When CrF2 (P21/c) (element: Cr) is calculated with r²SCAN+U+V, the mean U by linear response in r2SCAN is 5.85 eV and the mean V to the ligands by linear response in r2SCAN is 1.39 eV.
When FeO2H (Cmc21) (element: Fe) is calculated with r²SCAN+U+V, the mean U by linear response in r2SCAN is 5.35 eV and the mean V to the ligands by linear response in r2SCAN is 0.99 eV.